DFT results

W3Sc2N6 [Cm] by r2SCAN -> conventional cell volume 242.9 Å³, number of atoms in the cell 22
ScLuH2Br4 [P-62m] by SevenNet-l3i5+D3(BJ) (machine-learned potential) -> volume of the conventional unit cell (24 atoms) 476.3 Å³